MACE-MPA-0 (machine-learned potential) gives GeBiSbS$_{4}$ (space group I$\bar{4}$m2, #119) a cell volume V (Z = 2) of 337.4 Å³.
r2SCAN+rVV10 gives Cs$_{2}$MnAl(CN)$_{6}$ (space group Fm$\bar{3}$m, #225) a cell volume V (64 atoms) of 1012 Å³ and a volume per atom of 15.81 Å³.
r²SCAN gives TiVO$_{4}$ (space group I$\bar{4}$m2, #119) a cell volume V (12 atoms) of 133.1 Å³ and a volume per atom of 11.09 Å³.
HSE06+D3 gives C$_{9}$H$_{7}$N$_{5}$ (space group P$\bar{1}$, #2) a cell volume V (42 atoms) of 431.3 Å³.
r²SCAN gives Li$_{3}$Ni$_{4}$CoO$_{8}$ (space group C2/m, #12) a cell volume V (Z = 2) of 270.1 Å³.
r²SCAN gives W$_{7}$Ge$_{3}$ (space group P4/nmm, #129) a cell volume V (Z = 2) of 309.6 Å³.
r2SCAN+U+rVV10 predicts that Fe2(C2O4)(HPO4)2·2H2O (space group P-1) has a cell volume V (26 atoms) of 263.4 Å³.
PET-OMat-S (machine-learned potential) predicts that TaCr$_{5}$ (space group Cmmm, #65) has a cell volume V of 152.6 Å³ and a number of atoms in the cell of 12.